DFT results

Br3 Sb4 [P-3] was studied in r2SCAN+D4, where its crystal density equals 4.74 g/cm^3 and its energy relative to competing phases equals 42 meV/atom.
TiFeH2 [Cmmm] (no spin) was studied in DFT (PBE), where its crystal density equals 5.89 g/cm^3, its E_coh equals 3.96 eV per atom and its N(E_F) equals 0.71 per eV per atom. As measured, TiFeH2 (phase not stated) has a density of 5.47 g/cm³.
Within r2SCAN+rVV10, NBT (NaBiTi₂O₆) [Amm2] is found to have a crystal density of 6.02 g/cm^3 and an E_coh of 5.77 eV per atom. In experiments on Na0.5Bi0.5TiO3 (alloy, rhombohedral perovskite, R3c), the density is 6.01 g/cm³ (ceramic, X-ray density, powder XRD Rietveld).
orthorhombic thallous iodide was studied in r2SCAN meta-GGA, where its crystal density equals 6.84 g/cm^3, its energy relative to competing phases equals -320 meV/atom and its E_coh equals 2.42 eV per atom. Experiment gives it a density of 7.1 g/cm³ (298 K) and a cohesive energy of 2.1 eV per atom.